Calculated properties

Compound, Symmetry, System, Functional, Remark, Result
Ba2PrRuO6, C2/m, -, r2SCAN, 4f levels left out, energy above hull (E_hull) 0.0 meV atom⁻¹; density 6.53 g/cc; total magnetic moment without the 4f contribution 0.00 μB per formula unit
TiNb2Si2C5, P3m1, -, LDA, -, theoretical E_g 0.0 eV
BeCd3SeTe3, P3m1, -, PBEsol, -, theoretical minimum direct energy gap 0.552 eV
Ba2GeS4, Pnma, Al_{Ge} center, r²SCAN+rVV10 with HSE06 band edges, "The perfect crystal gains by a distortion that a defect or a carrier set off in another calculation, so it is probably unstable at 0 K, and these numbers are for the undistorted form", no-phonon line energy for electron trapping by the defect in charge state 0 2.44 eV; E_rel (e⁻ capture at q = 0) 0.70 eV; average phonon energy ⟨ħω⟩ for electron trapping at a defect of charge 0 29 meV; lower limit on the Huang–Rhys factor for electron capture by a center of charge 0 23.7; classical CC-diagram barrier to nonradiative electron trapping by a defect of charge 0 1.08 eV; luminescence band maximum for radiative capture of an electron by the defect with charge 0 1.74 eV